DFT results

We ran r2SCAN meta-GGA on rhombohedral Al3RuZr2 (R-3m) and found that its R(450 nm) is 49 %, its R(550 nm) is 54 %, its R(633 nm) is 58 % and its R(650 nm) is 58 %.
We ran r2SCAN meta-GGA on tetragonal ordered ScIn0.5Ga0.5 (P4/mmm) and found that its R(450 nm) is 51 %, its R(550 nm) is 50 %, its R(633 nm) is 48 % and its R(650 nm) is 47 %.
We ran r2SCAN meta-GGA on CoPd2Pt (P4mm) and found that its R(450 nm) is 66 %, its R(550 nm) is 70 %, its R(633 nm) is 72 % and its R(650 nm) is 73 %.
When tetragonal Mg3YCa2 (P4/mmm) is calculated with r2SCAN meta-GGA, the R(450 nm) is 50 %, the R(550 nm) is 52 %, the R(633 nm) is 56 % and the R(650 nm) is 58 %.
When cubic AlCuRhZr (F-43m) is calculated with r2SCAN meta-GGA, the R(450 nm) is 51 %, the R(550 nm) is 45 %, the R(633 nm) is 36 % and the R(650 nm) is 35 %.
When orthorhombic AuCu2Si (Pmm2) is calculated with r2SCAN meta-GGA, the R(450 nm) is 53 %, the R(550 nm) is 63 %, the R(633 nm) is 74 % and the R(650 nm) is 74 %.
We ran r2SCAN meta-GGA on orthorhombic Cu5Pt5Y2 (Pmmm) and found that its R(450 nm) is 53 %, its R(550 nm) is 60 %, its R(633 nm) is 63 % and its R(650 nm) is 64 %.
When tetragonal Zn3PdLa4 (P4/mmm) is calculated with r2SCAN meta-GGA, the R(450 nm) is 57 %, the R(550 nm) is 57 %, the R(633 nm) is 58 % and the R(650 nm) is 58 %.
We ran r2SCAN meta-GGA on tetragonal Sn3CuPt4Ca2 (P-4m2) and found that its R(450 nm) is 44 %, its R(550 nm) is 56 %, its R(633 nm) is 63 % and its R(650 nm) is 64 %.
When orthorhombic AuCuSb2 (Amm2) is calculated with r2SCAN meta-GGA, the R(450 nm) is 52 %, the R(550 nm) is 60 %, the R(633 nm) is 60 % and the R(650 nm) is 60 %.
When tetragonal MnCu3S4 (I-42m) is calculated with r2SCAN meta-GGA, the R(450 nm) is 31 %, the R(550 nm) is 22 %, the R(633 nm) is 6 % and the R(650 nm) is 4 %.
We ran r2SCAN meta-GGA on tetragonal AuPt2Ni (P4/mmm) and found that its R(450 nm) is 61 %, its R(550 nm) is 68 %, its R(633 nm) is 69 % and its R(650 nm) is 70 %.
We ran r2SCAN+rVV10 on orthorhombic Bi3Cs2 (Fmmm) and found that its R(450 nm) is 32 %, its R(550 nm) is 32 %, its R(633 nm) is 32 % and its R(650 nm) is 35 %.
When La2Ag2In3 (C2/m) is calculated with r2SCAN meta-GGA, the R(450 nm) is 51 %, the R(550 nm) is 58 %, the R(633 nm) is 59 % and the R(650 nm) is 59 %.
We ran r2SCAN meta-GGA on hexagonal AuNi3YB (P6/mmm) and found that its R(450 nm) is 49 %, its R(550 nm) is 56 %, its R(633 nm) is 59 % and its R(650 nm) is 59 %.
When hexagonal Au2ScCaSi2 (P-6m2) is calculated with r2SCAN meta-GGA, the R(450 nm) is 47 %, the R(550 nm) is 46 %, the R(633 nm) is 40 % and the R(650 nm) is 38 %.